Calculated properties

Crystal & Space group & System & Method & Remark & Result & measured \\
\hline
Im-3m Mo(111) on Pmn21 Cu2HgSiSe4(010) & - & - & r²SCAN+rVV10 & this method failed a lab check: work of separation & work per unit area to separate the interface into two free surfaces 2.50 J/m^2 & - \\
yttrium(III) selenide & #164 & +2.25% shear strain between [1-100] and [0001] & GW (G₀W₀@PBEsol) & - & calculated minimum direct band gap 2.414 eV; median ħω of optical transitions 5.386 eV & - \\
Zr$_3$Te & #82 & paired Te-on-Zr and Zr-on-Te antisites, charge: 0 & r²SCAN & - & site-exchange energy for two neighboring atoms 2.13 eV & - \\
In$_2$Ca$_2$S$_5$ & #164 & - & HSE & - & calculated band gap 1.67 eV & - \\
β-uranium trioxide & - & - & GGA-PBEsol & - & ΔE$_f$ -2.96 eV/atom & formation enthalpy = -1225 kJ/mol (β, 298 K) \\
Mo$_3$Zr$_2$Si$_4$ & #14 & - & AM05 & - & DOS within ~0.4 eV of E$_F$ 0.585 states/eV per atom & - \\
BiY$_6$As$_4$ & #63 & - & r²SCAN+rVV10 & - & Y 4d partial density of states at the Fermi level per eV per Y atom 0.51; Bi 6s partial density of states at the Fermi level per eV per Bi atom 0.003; Bi 6p partial density of states at the Fermi level per eV per Bi atom 0.062; As 4s partial density of states at the Fermi level per eV per As atom 0.004; As 4p partial density of states at the Fermi level per eV per As atom 0.057 & - \\
DyCu2Ge2 & I4/mmm & - & r²SCAN & - & C$_{11}$ 194 GPa; C$_{12}$ 60.5 GPa; C$_{13}$ 79.7 GPa; C$_{33}$ 190 GPa; C$_{44}$ 69.8 GPa; C$_{66}$ 52.9 GPa & - \\
WLa$_6$O$_{12}$ & #148 & N$_{O}$ center, site 18f at 0.04 0.86 0.89 & r²SCAN with HSE06 band edges & - & number of unpaired electrons in the +3 charge state 0.00; number of unpaired electrons in the +2 charge state 1; number of unpaired electrons in the +1 charge state 0.00; number of unpaired electrons in the -1 charge state 0.00 & - \\
PtSr$_2$I & #11 & - & vdW-DF2 & doubtful: it includes the strain energy of another functional's geometry & ΔE$_f$ -1.49 eV/atom & - \\
TaTlFr$_2$O$_4$ & #44 & - & r²SCAN+rVV10 & - & conduction-band effective mass 0.89 m0 & - \\
CaGe$_4$O$_9$ & #5 & V$_{Ge}$ (q = 0) center, site 4c at 0.22 0.29 0.32, Ge-rich & r²SCAN & - & change in net magnetic moment 0.0 μB & - \\
Zn$_2$CuPd & #123 & - & r²SCAN & - & interband contribution to ε$_2$ at 0.5 eV 48; interband contribution to ε$_2$ at 0.75 eV 22; interband contribution to ε$_2$ at 1 eV 8.4; interband contribution to ε$_2$ at 1.25 eV 5.0; interband contribution to ε$_2$ at 1.5 eV 4.0; interband contribution to ε$_2$ at 2 eV 4.0 & - \\
ReSnTe$_4$ & #10 & - & r²SCAN & doubtful: it includes the strain energy of another functional's geometry & ΔE$_f$ 0.01 eV/atom & - \\
Ca$_3$TeSe$_2$ & #164 & holes & HSE06+SOC & - & Seebeck coefficient S at T = 600 K and doping concentration 1e+18 cm⁻³ 513 uV/K; Seebeck coefficient S at T = 600 K and doping concentration 1e+19 cm⁻³ 318 uV/K; Seebeck coefficient S at T = 600 K and doping concentration 1e+20 cm⁻³ 142 uV/K; Seebeck coefficient S at T = 600 K and doping concentration 1e+21 cm⁻³ 49 uV/K & - \\
Cu$_2$AgF$_6$ & #12 & Ag vacancy migration, path: the easiest & r²SCAN on a learned potential's paths & - & migration barrier 1.19 eV & - \\
PdNa$_2$H$_4$ & #139 & - & r²SCAN & - & conduction-band effective mass 0.45 m0 & - \\
NiCrSm$_2$Si$_4$ & #59 & double counting: fixed, bands: r2scan, kelvin: 600 & r²SCAN+DMFT at 600 K with a fixed double counting & 4f levels left out & magnetic-ion character at the poorer band edge in DMFT, set to 0 if gapless or if a wide band determines the gap 0.00 % & - \\
ZnPd$_4$La & #65 & -4.5% biaxial strain in the (100) plane & HSE & - & lowest zone-center optical phonon frequency (negative if imaginary) 48.65 cm-1 & - \\
silver aluminum selenide & #115 & - & r²SCAN+rVV10 & - & conduction-band effective mass 0.17 m0 & - \\
Sn$_4$Rh & #68 & - & r²SCAN & - & unscreened free-carrier plasma energy ħω_p 4.43 eV; smallest eigenvalue of the unscreened plasma frequency tensor 4.07 eV; energy of the lowest plasmon mode 14.56 eV; solar-weighted absorptance of an optically thick sample 36 %; daylight transmittance of a 10 nm film 13 %; width of the hyperbolic region 0.00 eV & - \\
ZnTlNaCl$_4$ & #11 & - & r²SCAN+rVV10 shifted to the HSE06 gap & - & index of refraction along b at a wavelength of 589 nm 1.83; n(589 nm) at 8° from the a axis 1.84; refractive index approximately perpendicular to (001) at a wavelength of 589 nm 1.90 & - \\
CuAg$_6$F$_8$ & #12 & - & r²SCAN & - & E$_{hull}$ 50 meV atom⁻¹; cohesive energy of the solid 3.13 eV/atom; density 6.73 g/cm3 & - \\
Pt$_5$GeSb & #123 & - & r²SCAN & - & C$_{11}$ 228 GPa; C$_{12}$ 199 GPa; C$_{13}$ 168 GPa; C$_{33}$ 248 GPa; C$_{44}$ 13.3 GPa; C$_{66}$ 104 GPa & - \\